Calculated properties

MgRh3Zn2 in P4/mmm by DFT (r2SCAN) → stiffness coefficient c<sub>11</sub> 238 GPa, stiffness coefficient c<sub>12</sub> 132 GPa, stiffness coefficient c<sub>13</sub> 129 GPa, stiffness coefficient c<sub>33</sub> 232 GPa, stiffness coefficient c<sub>44</sub> 99.0 GPa, stiffness coefficient c<sub>66</sub> 100 GPa
LaCu<sub>3</sub>Rh<sub>4</sub>O<sub>12</sub> (lanthanum copper rhodium oxide) in Im-3 by DFT (r2SCAN) → vibrational Helmholtz free energy at 50 K 68 meV/atom, vibrational Helmholtz free energy at 100 K 67 meV/atom, vibrational Helmholtz free energy at 200 K 59 meV/atom, vibrational Helmholtz free energy at 298 K 43 meV/atom, vibrational Helmholtz free energy at 600 K -40 meV/atom, vibrational Helmholtz free energy at 1000 K -205 meV/atom
V-Co-Ga compound VCo<sub>3</sub>Ga<sub>2</sub> in P4/mmm by hybrid DFT (HSE06) → lowest optical phonon frequency at Γ (imaginary shown as negative) 104.8 1/cm
La-Ni-Sn compound LaNi<sub>2</sub>Sn in R-3m by PBEsol+DMFT → maximum dynamically screened moment of a d shell in the paramagnetic state 0.088 Bohr magnetons, maximum instantaneous local moment of a d shell 0.972 Bohr magnetons, quasiparticle mass renormalisation 1.282
Hf<sub>2</sub>RuPdSb<sub>2</sub> (hafnium ruthenium palladium antimonide) in I-42d by DFT (r2SCAN) → mean Bader effective charge Q<sub>B</sub> of Hf 1.66 e, mean Bader effective charge Q<sub>B</sub> of Ru -1.35 e, mean Bader effective charge Q<sub>B</sub> of Pd -1.26 e, mean Bader effective charge Q<sub>B</sub> of Sb -0.36 e
Cs<sub>3</sub>N<sub>4</sub>H<sub>12</sub>F<sub>3</sub> in I-43d, free carriers (electrons) by HSE06 + SOC → maximum PF/τ at 300 K 2.8 ×10¹⁰ W/(m K² s), maximum PF/τ at 600 K 7.6 ×10¹⁰ W/(m K² s), maximum PF/τ at 900 K 14 ×10¹⁰ W/(m K² s)
HoFeC2 in Amm2 by DFT (r2SCAN) → V/N 12.1 Å³/atom
Zr<sub>2</sub>AlSb<sub>3</sub> (zirconium aluminum antimonide) in P-4m2 by DFT (r2SCAN) → worst-axis resistivity scaling figure of merit ρ<sub>0</sub> × λ 137 ×10⁻¹⁶ Ω m²
ScVF<sub>6</sub> (scandium vanadium fluoride) in Fm-3m by RPA@r2SCAN (remark: doubtful: the cell and its end members may not have kept one structure) → energy relative to the composition-weighted average of VF<sub>3</sub> and ScF<sub>3</sub> in their Pm-3m forms -41.53 meV/atom
RbIn2TiCl6 in R3, +1.5% biaxial strain in the (0001) plane by PBEsol+SOC → magnetic moment per atom 0.10 μB/atom
Sc<sub>3</sub>CoB<sub>7</sub> (scandium cobalt boride) in Cmcm by DFT (r2SCAN) → PDOS(E<sub>F</sub>) of scandium 3d orbitals per eV per atom of Sc 0.58, PDOS(E<sub>F</sub>) of cobalt 3d orbitals per eV per atom of Co 0.97, PDOS(E<sub>F</sub>) of boron 2p orbitals per eV per atom of B 0.12
Zr<sub>2</sub>Br<sub>3</sub>Cl<sub>3</sub> in Pm by r2SCAN+rVV10 → ΔH<sub>f</sub> -1.85 eV atom⁻¹
Ba<sub>6</sub>ZnRu<sub>2</sub>O<sub>12</sub> (barium zinc ruthenium oxide) in C2/m by DFT (r2SCAN) → electron DOS effective mass 17 m₀, effective density of states for electrons at T = 300 K 1.8e+21 cm^-3, energy distance to the next-lowest conduction band with the same spin orientation 0.01 eV, m<sub>h</sub>* 5.4 m₀, m<sub>h</sub>* (DOS) 5.9 m₀, 300 K effective density of valence-band states N<sub>V</sub> 3.6e+20 cm^-3
Na2Mg2NiH6 in Pnma by DFT (r2SCAN) → mean Bader effective charge Q<sub>B</sub> of Na 0.84 e, mean Bader effective charge Q<sub>B</sub> of Mg 1.64 e, mean Bader effective charge Q<sub>B</sub> of Ni -0.57 e, mean Bader effective charge Q<sub>B</sub> of H -0.73 e
AlGa<sub>6</sub>AsSb<sub>6</sub> in Imm2, uniaxial strain ε = +1% along [100] by DFT-PBEsol → V/N 27.8 Å³/atom
MgBaTe<sub>2</sub>O<sub>7</sub> in Ama2 by a photodiode's simulation (drift-diffusion, with HSE06's gap and AMSET on r2SCAN's bands) → photodetector bandwidth 1.52 GHz, product of 3 dB bandwidth and QE 1.52 GHz, photodiode saturation current density 218.5 A/cm², QE at 213 nm 100 %
AlGeSe3 in P-31m, at 300 K by r2SCAN+rVV10 → lattice thermal conductivity κ<sub>L</sub> in the a direction 8.8 W/m·K, b-direction phonon thermal conductivity k<sub>ph</sub> 8.8 W/m·K, c-axis phonon thermal conductivity k<sub>ph</sub> 1.6 W/m·K
Ni3Cr2Sb(PO4)6 in R3 by r2SCAN+U → magnetic moment per atom 0.31 μB/atom
CsCuS<sub>4</sub> (cesium copper sulfide) in P-1 by r2SCAN+rVV10 → electron DOS effective mass 1.2 m₀, effective density of states for electrons at T = 300 K 3.4e+19 cm^-3, energy difference between the first and second conduction bands 0.09 eV, m<sub>h</sub>* 2.5 m₀, m<sub>h</sub>* (DOS) 4.7 m₀, 300 K effective density of valence-band states N<sub>V</sub> 2.5e+20 cm^-3
Ag<sub>2</sub>AsO<sub>4</sub> in Fddd by hybrid DFT (HSE06) → calculated spin-resolved band gap (one channel) 2.73 eV
Bi<sub>3</sub>La<sub>4</sub>Sr<sub>2</sub>O<sub>4</sub>Te in P4/mmm by DFT (r2SCAN) → G-modulus 22 GPa, elastic modulus (E) 58 GPa
ZrMnSn in P63/mmc by DFT (r2SCAN) → calculated band gap including spin-orbit coupling 0.00 eV
BaCa<sub>2</sub>Se<sub>3</sub> (barium calcium selenide) in P-3m1, (10-10) facet, terminated by Se (out of CaSe) over Ca (out of CaSe) and BaSe, from the bulk band edges by hybrid DFT (HSE06) → CBM depth below vacuum 4.02 eV
Mn<sub>3</sub>S<sub>2</sub>Te in P6<sub>3</sub>mc by SevenNet-l3i5 (machine-learned potential) → bulk modulus B<sub>0</sub> 44 GPa